revTPSS run on LiTaO3 (lithium metatantalate) (space group Pm-3m) finished: unit cell volume = 61.71 Å³, number of atoms in the cell = 5, volume per atom = 12.34 Å³
r2SCAN+rVV10 run on ordered ScSn0.5Si0.5Se3 (space group C2/c) finished: volume of the conventional unit cell = 2168 Å³, number of atoms in the cell = 80, volume per atom = 27.10 Å³
DFT-r2SCAN run on HgPb3Se4 (space group R-3m) finished: conventional cell volume (hexagonal axes, 24 atoms) = 669.5 Å³
DFT-PBEsol run on Pb2CGe (space group R3m) finished: volume of the unit cell (hexagonal axes, 12 atoms) = 295.1 Å³